First-principles data

## FeV2O6 (P42nm)
r²SCAN results
mean Fe spin moment together with the spin it induces in its surroundings: 4.73 Bohr magnetons

## KGdMo2O8 (P-1)
r²SCAN results
mean Gd spin moment together with the spin it induces in its surroundings: 7 Bohr magnetons

## SrLaCuGaO5 (Cm)
r²SCAN results
mean Cu spin moment together with the spin it induces in its surroundings: 0.63 Bohr magnetons

## hexagonal Na₆MnSe₄ (sodium manganese selenide) (P6₃mc, #186)
r2SCAN+rVV10 results
mean Mn spin moment together with the spin it induces in its surroundings: 5 Bohr magnetons

## rhombohedral FeAuF₆ (iron gold fluoride) (R-3, #148)
r2SCAN+U results
mean Fe spin moment together with the spin it induces in its surroundings: 5 Bohr magnetons
mean Au spin moment together with the spin it induces in its surroundings: 2 Bohr magnetons

## CoCrI6 (C2/c)
r²SCAN results
mean Co spin moment together with the spin it induces in its surroundings: 2.17 Bohr magnetons
mean Cr spin moment together with the spin it induces in its surroundings: 2.83 Bohr magnetons

## hexagonal EuPdP (europium palladium phosphide) (P6₃/mmc, #194)
r2SCAN+U results
mean Eu spin moment together with the spin it induces in its surroundings: 6.86 Bohr magnetons

## hexagonal V-W-Co compound VWCo₆ (P-6m2, #187)
r²SCAN results
mean V spin moment together with the spin it induces in its surroundings: 0.95 Bohr magnetons

## monoclinic tungsten(V) fluoride (WF₅) (C2/c, #15)
r2SCAN+U+rVV10 results
mean W spin moment together with the spin it induces in its surroundings: 1 Bohr magnetons

## hexagonal Ba₂Eu₃Si₇ (barium europium silicide) (P-62m, #189)
r2SCAN+U results
mean Eu spin moment together with the spin it induces in its surroundings: 7.05 Bohr magnetons

## tetragonal ordered ScIn₀.₅Ga₀.₅ (P4/mmm, #123)
r²SCAN results
mean Sc spin moment together with the spin it induces in its surroundings: 0.42 Bohr magnetons

## hexagonal Sc₂Mn₃Si (scandium manganese silicide) (P6₃/mmc, #194)
r²SCAN results
mean Mn spin moment together with the spin it induces in its surroundings: 2.61 Bohr magnetons

## CaCu3O4 (Pm-3n)
r²SCAN results
mean Cu spin moment together with the spin it induces in its surroundings: 0.72 Bohr magnetons

## monoclinic Bi₂RuO₆ (bismuth ruthenium oxide) (C2/m, #12)
r²SCAN results
mean Ru spin moment together with the spin it induces in its surroundings: 1.15 Bohr magnetons

## triclinic Sr₂FeSbO₆ (P-1, #2)
r²SCAN results
mean Fe spin moment together with the spin it induces in its surroundings: 4.92 Bohr magnetons

## rhombohedral AgSn(SO₄)₂ (R-3, #148)
r²SCAN results
mean Sn spin moment together with the spin it induces in its surroundings: 1 Bohr magnetons

## C20H28CoN4O12 (P-1)
r2SCAN+rVV10 results
mean Co spin moment together with the spin it induces in its surroundings: 3 Bohr magnetons

## T′-phase samarium copper oxide
r²SCAN results
mean Cu spin moment together with the spin it induces in its surroundings: 0.59 Bohr magnetons

## hexagonal Nb-Co-Zn compound Nb₂Co₃Zn (P6₃/mmc, #194)
r²SCAN results
mean Co spin moment together with the spin it induces in its surroundings: 2.15 Bohr magnetons

## Cu2MnTe2 (F-43m)
r²SCAN results
mean Mn spin moment together with the spin it induces in its surroundings: 4.91 Bohr magnetons

## monoclinic Ba₂WF₈ (barium tungsten fluoride) (C2/m, #12)
r2SCAN+U results
mean W spin moment together with the spin it induces in its surroundings: 2 Bohr magnetons

## Na4FeU3N8 (C2/m)
r²SCAN results
mean Fe spin moment together with the spin it induces in its surroundings: 4 Bohr magnetons

## tetragonal Ti₂MnPtC (titanium manganese platinum carbide) (P4/mmm, #123)
r²SCAN results
mean Mn spin moment together with the spin it induces in its surroundings: 2.83 Bohr magnetons

## cubic Cs₂NaMoBr₆ (cesium sodium molybdenum bromide) (Fm-3m, #225)
r2SCAN+U+rVV10 results
mean Mo spin moment together with the spin it induces in its surroundings: 3 Bohr magnetons